Simulation summary

amorphous SnO₂–ZnO (74 mol% SnO₂, 26 mol% ZnO); r2SCAN+rVV10 (remark: a learned potential made the glass); ρ: 6.43 g/cm³
MgLuCu₂ in Fm-3m; WC; heat of formation: -0.19 eV/atom
Co₅Ni in Amm2; r²SCAN; average Co Bader charge: 0.03 e; average Ni Bader charge: -0.17 e
Ti2FeCo in P4/mmm; r²SCAN; titanium electric field gradient (Vzz): 0.75 ×10²¹ V/m²; EFG asymmetry parameter η at the Ti site: 0.88; size of the Ti NMR quadrupolar coupling CQ: 4.49 MHz; highest zero-field quadrupole resonance frequency of the Ti nuclei: 0.883 MHz; iron electric field gradient (Vzz): -0.95 ×10²¹ V/m²; EFG asymmetry parameter η at the Fe site: 0.00
La₂Br₅ in P2₁/m; r2SCAN+rVV10 (remark: without LO-TO splitting); ω_max(Γ): 177 cm⁻¹
Y₂CClF in P3m1; r2SCAN+rVV10; 4d-projected electron count per Y site in the occupied bands: 1.6; VBM-referenced center of mass of the occupied Y 4d partial DOS: -2.54 eV; 2p-projected electron count per C site in the occupied bands: 3.5; VBM-referenced center of mass of the occupied C 2p partial DOS: -0.61 eV; 3p-projected electron count per Cl site in the occupied bands: 5.4; VBM-referenced center of mass of the occupied Cl 3p partial DOS: -4.30 eV
Fe₃Pd₃Pt₂Ni₂ in Pm, +5.4% shear strain between [100] and [010]; PBEsol+DMFT; largest long-lived d-shell local moment in the paramagnetic state: 2.754 μ_B; maximum equal-time d-shell moment: 2.913 μ_B
cobalt gallate (CoGa₂O₄) in Imma, on the r2SCAN+U structure; GLLB-SC; calculated band-gap energy: 0.94 eV; vs observed: CoGa2O4 (spinel, Fd-3m): optical gap = 3.55 eV (single crystal, ellipsometry)
Hf₃VB₈ in P6/mmm; LDA; compression modulus: 282 GPa
Sr₇Ru₄O₁₉ in C2/m, at 300 K; r²SCAN; intragrain lattice thermal conductivity along a for a grain size of 100 nm: 1.1 W/mK; lattice thermal conductivity along the b axis within a single 100 nm grain: 1.7 W/mK; intragrain lattice thermal conductivity along c for a grain size of 100 nm: 1.2 W/mK
Ag3PTe4 in Pmn21; r2SCAN+rVV10; shear modulus G: 12 GPa; Young's modulus: 33 GPa
Na2SrNpF8 in I-4m2; r2SCAN+U; average volume of sodium atoms by Bader partitioning: 8.5 Å^3; average volume of strontium atoms by Bader partitioning: 15.9 Å^3; average volume of neptunium atoms by Bader partitioning: 15.6 Å^3; average volume of fluorine atoms by Bader partitioning: 15.3 Å^3
P2-NaCoO2 in P63/mmc; HSE06+BSE; energy of the lowest optically active exciton: 3.617 eV
WIn₂AsO₈ in Cmmm, on the lattice of WIn2SbO8; PBEsol; lowest ω_opt(Γ) (< 0 if imaginary): -183.5 cm⁻¹
Cu₂Ga₂Te₃S in C2, F(S) defect, in the growth that favours it most; r2SCAN+rVV10 with HSE06 band edges; defect formation energy of the +1 charge state for EF at the valence band edge: 1.29 eV; defect formation energy of the 0 charge state for EF at the valence band edge: 2.50 eV; defect formation energy of the -1 charge state for EF at the valence band edge: 2.62 eV
amorphous O₆₂.₅Al₂₅Hf₁₂.₅, Ir(Al) defect, mean over sites; HSE06 (remark: this method missed its lab check; a learned potential made the glass); vertical trap level above the valence band edge for q = 0 → +1: 1.04 eV; vertical charge transition level below the CBM, charge 0 to +1: 4.69 eV; vertical trap level above the valence band edge for q = 0 → -1: 5.59 eV; vertical charge transition level below the CBM, charge 0 to -1: 0.20 eV; vertical trap level above the valence band edge for q = -1 → 0: 1.79 eV; vertical charge transition level below the CBM, charge -1 to 0: 3.94 eV